Calculated properties

We ran r2SCAN on rutile-type tantalum dioxide and found that its least plasma energy over polarisations is 2.98 eV, its ratio of the second-greatest to the greatest of the three principal plasma energies is 0.40, its share of sunlight that a flat surface absorbs is 53 %, its plasmonic quality −ε1/ε2 at 555 nm is 0.11 and its reflectance at 555 nm is 36 %.

When Y2Ca3C10 [C2/m, monoclinic] is calculated with r2SCAN, the least plasma energy over polarisations is 2.62 eV, the ratio of the second-greatest to the greatest of the three principal plasma energies is 0.98, the share of sunlight that a flat surface absorbs is 51 %, the transmittance of daylight through a film 10 nm thick is 91 %, the plasmonic quality −ε1/ε2 at 633 nm is 1.11 and the reflectance at 633 nm is 46 %.

We ran PBEsol on Sr2LaO3 [I4/mmm] (wavelength: 633, thickness: 10) and found that its least plasma energy over polarisations is 3.56 eV, its ratio of the second-greatest to the greatest of the three principal plasma energies is 1, its width of the clear window above the lowest plasmon is 0.37 eV, its reflectance at 633 nm is 15 %, its plasmonic quality −ε1/ε2 at 633 nm is 0.00 and its lightness L* is 29.